Simulation summary

compound & space group & method & total spin moment [μB/formula unit] \\
\hline
monoclinic Sr3Rh & C2/m, no. 12 & vdW-DF-cx & 0.00 \\